DFT results

Formula; Symmetry; Method; Result
GaReI6; P-1; r2SCAN+rVV10; "largest atomic moment 0.67 μB; magnetisation 0.00 T; lead of parallel spins over the best other order -10 meV per magnetic atom"
AcNbO₄; I4₁/a; r2SCAN; bulk modulus 110 GPa